Computed values

compound  space group  system  functional  result
Lu₂RuP  Amm2, no. 38  -  PBEsol  lowest optical-branch frequency at the BZ center (negative for an imaginary mode) 83.10 1/cm
SnAlSe  P4/nmm, no. 129  -  optPBE-vdW  lowest optical-branch frequency at the BZ center (negative for an imaginary mode) -74.99 1/cm
HfCuGe  P63/mmc  -  PBEsol  lowest optical-branch frequency at the BZ center (negative for an imaginary mode) 51.69 1/cm
Cd₃HgZn₂Te₆  Cm, no. 8  +3% (100) biaxial strain  HSE06  lowest optical-branch frequency at the BZ center (negative for an imaginary mode) 29.65 1/cm
ZrTiAg  I4mm  +2% uniaxial strain along [100], other dimensions held  HSE06  lowest optical-branch frequency at the BZ center (negative for an imaginary mode) 119.0 1/cm
ZrPd3  Pm-3m  -  HSE06  lowest optical-branch frequency at the BZ center (negative for an imaginary mode) 127.6 1/cm
Pb3SnS4  R-3m  at 6 GPa  PET-MAD-S 1.6 (machine-learned potential)  lowest optical-branch frequency at the BZ center (negative for an imaginary mode) 46.21 1/cm
In₅As₄Sb  R3m, no. 160  uniaxial strain ε = +1.5% along [112̄0]  PET-MAD-S 1.6 (machine-learned potential)  lowest optical-branch frequency at the BZ center (negative for an imaginary mode) 28.69 1/cm
YPdP  P6₃/mmc, no. 194  +3% (0001) biaxial strain  PET-OMat-S (machine-learned potential)  lowest optical-branch frequency at the BZ center (negative for an imaginary mode) 22.18 1/cm
YHfIr2Al  I-4m2  on the lattice of YTiIr2Al  PBEsol  lowest optical-branch frequency at the BZ center (negative for an imaginary mode) 100.5 1/cm
Sr4MgSe5  R-3m  -  r2SCAN  lowest optical-branch frequency at the BZ center (negative for an imaginary mode) 47.62 1/cm; average κ_L at 300 K 2.412 W/(m K); κ_L (⊥ c, 300 K) 2.155 W/(m K); c-axis κ_lat at 300 K 2.925 W/(m K); Tr(κ_L)/3 at 300 K with zero isotopic mass variance 2.444 W/(m K)
MnGa₂Se₄  I4̄, no. 82  -3.6% biaxial strain in (001), no Poisson relaxation  PBEsol  lowest optical-branch frequency at the BZ center (negative for an imaginary mode) 68.87 1/cm